Simulation summary

* tetragonal As$_{4}$GaNSb$_{4}$ (I-4, no. 82): HSE06 hybrid DFT unit-cell volume (Z = 2) 486.4 Å³, volume per atom 24.32 Å³
* tetragonal Cu$_{4}$Se$_{5}$W (I4/mmm, no. 139): r2SCAN+rVV10 unit-cell volume (20 atoms) 376.2 Å³
* tetragonal Au$_{2}$BaF$_{2}$S$_{2}$Sr (P4mm, no. 99): r2SCAN meta-GGA unit-cell volume 158.1 Å³, number of formula units Z 1
* cubic H$_{6}$Rb$_{2}$Si (Fm-3m, no. 225): DFT (PBEsol) unit-cell volume (36 atoms) 507.7 Å³